Simulation summary

monoclinic In1 S4 Zr2 (P2/m)
functional: r2SCAN+rVV10
total spin moment per formula unit: 0.00 μB

ZrIrBi (F-43m)
functional: r2SCAN+rVV10
magnetic moment: 0.00 μB/formula unit

Ac2TiMoO6 (P21/c)
functional: r2SCAN+U
magnetic moment per formula unit: 2.0 μB

monoclinic Fe5 Ga1 (C2/m)
functional: r²SCAN
total magnetic moment: 12.59 μB per formula unit

LiBaCdInSe4 (I-4)
functional: r²SCAN
total spin moment: 0.00 μB per formula unit

orthorhombic Hf2 Mg7 Ni2 (Cmmm)
functional: r²SCAN
total spin moment: 0.00 μB/formula unit

triclinic O1 Ru1 Zr6 (P-1)
functional: r²SCAN
magnetic moment: 0.00 μB/formula unit

Heusler LiNi2Ge (Fm-3m)
functional: r²SCAN
magnetic moment: 0.00 μB per formula unit